{"compound": "TiO (titanium(II) oxide)", "space_group": "No. 1", "method": "r2SCAN+U", "effective mass mn* for electrons 19° away from [011] [m0]": 0.81, "effective mass mn* for electrons 10° away from [01−1] [m0]": 2.2, "effective electron mass at 19° to the a* axis [m0]": 3.5}